Simulation summary

## amorphous (HfO2)0.864(Al2O3)0.136
r2SCAN+rVV10 results
remark: a learned potential made the glass
glass-limit thermal conductivity at 300 K from Cahill's formula: 0.96 W/(m K)
high-temperature limit of the Cahill-Pohl minimum thermal conductivity: 1.1 W/(m K)
longitudinal elastic wave speed: 4.94 km s⁻¹
transverse elastic wave velocity: 2.63 km s⁻¹

## monoclinic ordered Zr0.5Ti0.5O2 [C2/m]
DFT-r2SCAN results
Vzz(Zr): 2.31 ×10²¹ V/m²
electric field gradient asymmetry η at the zirconium nucleus: 0.38
size of the Zr NMR quadrupolar coupling CQ: 9.83 MHz
highest nuclear quadrupole resonance frequency of zirconium: 2.87 MHz
Vzz(Ti): -1.82 ×10²¹ V/m²
electric field gradient asymmetry η at the titanium nucleus: 0.56

## Fr3WF7 [P4/mbm]
r2SCAN+U results
cell volume per atom: 22.3 Å3/atom

## monoclinic BaInGe2S6 [C2/c]
r2SCAN+rVV10 results
intraband plasma frequency: 2.19 eV
vF,rms: 5.75 ×10⁵ m/s
figure of merit ρ0λ: 60.6 ×10⁻¹⁶ Ω m²
minimum plasma frequency: 0.59 eV
largest intraband plasma frequency: 3.69 eV
resistivity scaling figure of merit ρλ for the best axis: 21.8 ×10⁻¹⁶ Ω m²

## tetragonal MnRu4Si3 [I4/mmm]
DFT-PBEsol results
formation energy per atom: -0.58 eV atom⁻¹

## tetragonal WNi4 [I4/mmm], on the lattice of WRh4
DFT-r2SCAN results
DOS near EF (about ±0.2 eV): 1.167 states/eV per atom
spin polarization near EF: -46.89 %
largest local magnetic moment (spin contribution): 0.957 μB

## triclinic Li3Nb4O12 [P1]
DFT-r2SCAN results
n(Nb 4d) per atom summed over filled states: 2.5
centre of gravity of the occupied Nb 4d states with respect to the top of the valence band: -3.36 eV
n(O 2p) per atom summed over filled states: 4.9
centre of gravity of the occupied O 2p states with respect to the top of the valence band: -1.99 eV

## cubic ordered ZnSe0.875S0.125 [F-43m], Se_S defect, in the growth that favours it most
r2SCAN with HSE06 band edges results
remark: Its formation energy is below zero at every Fermi level, so either the crystal takes up this defect in bulk, or a competing phase that would limit it isn't listed
formation energy in the 0 charge state with the Fermi level at the valence band maximum: -0.14 eV

## Ag2BaS2(0001)/KLuS2(10-14) interface
r2SCAN+rVV10 results
work of separation (WoS): 0.806 J/m2
minimum interfacial distance: 2.52 Å
interface dipole: 0.693 eV

## junction between InAs1−xPx (x = 0.625) and InAs1−xPx (x = 0.25) on InAs0.375P0.625(001)
HSE06 + SOC results
CBM of InAs0.75P0.25 relative to InAs0.375P0.625: -0.173 eV
VBM of InAs0.375P0.625 relative to InAs0.75P0.25: -0.207 eV
computed bandgap of InAs0.375P0.625: 0.940 eV
computed bandgap of InAs0.75P0.25: 0.559 eV

## orthorhombic MgSi2O5 [Cmme]
DD-r2SCANH results
computed band-gap energy: 9.72 eV

## Sc2CuGa [Fm-3m]
DFT-r2SCAN results
mean Bader basin volume V_Bader of Sc: 11.8 Å^3
mean Bader basin volume V_Bader of Cu: 21.8 Å^3
mean Bader basin volume V_Bader of Ga: 26.2 Å^3

## monoclinic CrTiF6 [C2/m]
r2SCAN+U results
computed band-gap energy: 1.24 eV

## trigonal Rh3Be2As [P-3m1]
DFT-r2SCAN results
occupied Rh d-band center: -3.56 eV

## Ta2WO8 [Cm]
MACE-MPA-0 (machine-learned potential) results
remark: doubtful
lowest optical-branch frequency at the BZ center (negative for an imaginary mode): -65.99 cm⁻¹

## Bi3InTe6 [R3m]
r2SCAN+rVV10 results
electron eff. mass (ab plane): 0.22 m_0
electron effective mass along the c axis: 0.20 m_0